Calculated properties

At the strained cells' stresses (r2SCAN) level, As3CsO12Sn2 in R-3 (temperature: 900, bands: hse06, carriers: holes, doping: 19) shows a longitudinal elastic modulus (AMSET input) of 117 GPa.

According to strained cells' stresses (r2SCAN), ScGaO3 in Pnma has a longitudinal elastic modulus (AMSET input) of 334 GPa.

At the strained cells' stresses (r2SCAN+rVV10) level, TlNbSe3 in P212121 (temperature: 600, bands: hse06, carriers: electrons, doping: 19) shows a longitudinal elastic modulus (AMSET input) of 59 GPa.

According to strained cells' stresses (r2SCAN+rVV10), K2GeSe4 in P21/c has a longitudinal elastic modulus (AMSET input) of 29 GPa.

According to strained cells' stresses (r2SCAN+rVV10), Pd3Se8Ta2 in Pbam (temperature: 600, carriers: electrons, doping: 19) has a longitudinal elastic modulus (AMSET input) of 62 GPa.

At the strained cells' stresses (r2SCAN+rVV10) level, Cd2SeTe in P-4m2 shows a longitudinal elastic modulus (AMSET input) of 66 GPa.

At the strained cells' stresses (r2SCAN+rVV10) level, As2Cd in I4122 (temperature: 300, bands: hse06, carriers: holes, doping: 19) shows a longitudinal elastic modulus (AMSET input) of 77 GPa.

At the strained cells' stresses (r2SCAN) level, Ca4O6Pd in R-3c shows a longitudinal elastic modulus (AMSET input) of 199 GPa.

At the r2SCAN level, Al2HfO5 in Cmcm (temperature: 300, carriers: holes, doping: 19) shows a longitudinal elastic modulus (AMSET input) of 291 GPa.